Within r²SCAN, Fe₄ZnZr₅ in P4/mmm, #123 is found to have an unscreened plasma frequency of 2.97 eV, a root-mean-square Fermi velocity of 3.17 ×10⁵ m/s, a λ × ρ_0 of 19.0 ×10⁻¹⁶ Ω m², a minimum plasma energy ħω_p of 1.87 eV, a largest principal plasma frequency of 3.39 eV and a best-axis ρλ of 14.7 ×10⁻¹⁶ Ω m².
Within r²SCAN, Ag₂AuBa₆O in P2₁/c, #14 is found to have an unscreened plasma frequency of 1.71 eV, a root-mean-square Fermi velocity of 2.63 ×10⁵ m/s, a λ × ρ_0 of 47.1 ×10⁻¹⁶ Ω m², a minimum plasma energy ħω_p of 1.46 eV, a largest principal plasma frequency of 1.89 eV and a best-axis ρλ of 39.4 ×10⁻¹⁶ Ω m².
Ti6Ir2N in C2/m was studied in r²SCAN, where its unscreened plasma frequency equals 3.15 eV, its root-mean-square Fermi velocity equals 2.59 ×10⁵ m/s, its λ × ρ_0 equals 13.8 ×10⁻¹⁶ Ω m², its minimum plasma energy ħω_p equals 2.96 eV, its largest principal plasma frequency equals 3.48 eV and its best-axis ρλ equals 11.9 ×10⁻¹⁶ Ω m².
Ag₅InMg₄ in P4/mmm, #123 was studied in r²SCAN, where its unscreened plasma frequency equals 7.17 eV, its root-mean-square Fermi velocity equals 11.9 ×10⁵ m/s, its λ × ρ_0 equals 11.9 ×10⁻¹⁶ Ω m², its minimum plasma energy ħω_p equals 6.43 eV, its largest principal plasma frequency equals 7.52 eV and its best-axis ρλ equals 10.9 ×10⁻¹⁶ Ω m².
Within r²SCAN, Au₄CaInSc₂ in R-3m, #166 is found to have an unscreened plasma frequency of 3.48 eV, a root-mean-square Fermi velocity of 5.20 ×10⁵ m/s, a λ × ρ_0 of 23.1 ×10⁻¹⁶ Ω m², a minimum plasma energy ħω_p of 3.38 eV, a largest principal plasma frequency of 3.67 eV and a best-axis ρλ of 21.1 ×10⁻¹⁶ Ω m².
Within r²SCAN, TiPt2Au in Pmmn is found to have an unscreened plasma frequency of 4.40 eV, a root-mean-square Fermi velocity of 5.50 ×10⁵ m/s, a λ × ρ_0 of 14.7 ×10⁻¹⁶ Ω m², a minimum plasma energy ħω_p of 3.07 eV, a largest principal plasma frequency of 5.23 eV and a best-axis ρλ of 10.8 ×10⁻¹⁶ Ω m².
Within r²SCAN, AlCu₂Sr in R3m, #160 is found to have an unscreened plasma frequency of 5.23 eV, a root-mean-square Fermi velocity of 7.14 ×10⁵ m/s, a λ × ρ_0 of 14.6 ×10⁻¹⁶ Ω m², a minimum plasma energy ħω_p of 2.53 eV, a largest principal plasma frequency of 6.15 eV and a best-axis ρλ of 11.1 ×10⁻¹⁶ Ω m².
Within r²SCAN, Pr2MoC2 in P42/mnm is found to have an unscreened plasma frequency of 2.10 eV, a root-mean-square Fermi velocity of 2.48 ×10⁵ m/s, a λ × ρ_0 of 30.9 ×10⁻¹⁶ Ω m², a minimum plasma energy ħω_p of 1.15 eV, a largest principal plasma frequency of 2.44 eV and a best-axis ρλ of 23.6 ×10⁻¹⁶ Ω m².
Within r²SCAN, Hf₅MnSn₂ in I4/mcm, #140 is found to have an unscreened plasma frequency of 2.82 eV, a root-mean-square Fermi velocity of 3.33 ×10⁵ m/s, a λ × ρ_0 of 23.4 ×10⁻¹⁶ Ω m², a minimum plasma energy ħω_p of 1.89 eV, a largest principal plasma frequency of 4.09 eV and a best-axis ρλ of 12.0 ×10⁻¹⁶ Ω m².
AuAsSe in P1 was studied in r²SCAN, where its unscreened plasma frequency equals 4.68 eV, its root-mean-square Fermi velocity equals 9.36 ×10⁵ m/s, its λ × ρ_0 equals 22.0 ×10⁻¹⁶ Ω m², its minimum plasma energy ħω_p equals 1.47 eV, its largest principal plasma frequency equals 7.69 eV and its best-axis ρλ equals 8.53 ×10⁻¹⁶ Ω m².
Al₃Mn in P4₂/mnm, #136 was studied in r²SCAN, where its unscreened plasma frequency equals 0.94 eV, its root-mean-square Fermi velocity equals 2.25 ×10⁵ m/s, its λ × ρ_0 equals 139 ×10⁻¹⁶ Ω m², its minimum plasma energy ħω_p equals 0.92 eV, its largest principal plasma frequency equals 0.99 eV and its best-axis ρλ equals 139 ×10⁻¹⁶ Ω m².
Sr3In9Ge2 in Immm was studied in r²SCAN, where its unscreened plasma frequency equals 3.83 eV, its root-mean-square Fermi velocity equals 6.75 ×10⁵ m/s, its λ × ρ_0 equals 24.2 ×10⁻¹⁶ Ω m², its minimum plasma energy ħω_p equals 3.25 eV, its largest principal plasma frequency equals 4.60 eV and its best-axis ρλ equals 17.8 ×10⁻¹⁶ Ω m².
Within r²SCAN, Cu₂FeZn in P4mm, #99 is found to have an unscreened plasma frequency of 6.69 eV, a root-mean-square Fermi velocity of 7.53 ×10⁵ m/s, a λ × ρ_0 of 9.38 ×10⁻¹⁶ Ω m², a minimum plasma energy ħω_p of 6.67 eV, a largest principal plasma frequency of 6.71 eV and a best-axis ρλ of 8.88 ×10⁻¹⁶ Ω m².
Ni₂RuSc₃ in P4/mmm, #123 was studied in r²SCAN, where its unscreened plasma frequency equals 4.50 eV, its root-mean-square Fermi velocity equals 4.60 ×10⁵ m/s, its λ × ρ_0 equals 12.1 ×10⁻¹⁶ Ω m², its minimum plasma energy ħω_p equals 4.47 eV, its largest principal plasma frequency equals 4.52 eV and its best-axis ρλ equals 11.8 ×10⁻¹⁶ Ω m².
Within r²SCAN, NOTi₃ in R3c, #161 is found to have an unscreened plasma frequency of 3.03 eV, a root-mean-square Fermi velocity of 2.60 ×10⁵ m/s, a λ × ρ_0 of 14.9 ×10⁻¹⁶ Ω m², a minimum plasma energy ħω_p of 2.94 eV, a largest principal plasma frequency of 3.20 eV and a best-axis ρλ of 13.3 ×10⁻¹⁶ Ω m².
Within r²SCAN, La2NiZn3Ge4 in P-4m2 is found to have an unscreened plasma frequency of 4.27 eV, a root-mean-square Fermi velocity of 6.31 ×10⁵ m/s, a λ × ρ_0 of 19.3 ×10⁻¹⁶ Ω m², a minimum plasma energy ħω_p of 2.31 eV, a largest principal plasma frequency of 4.96 eV and a best-axis ρλ of 15.0 ×10⁻¹⁶ Ω m².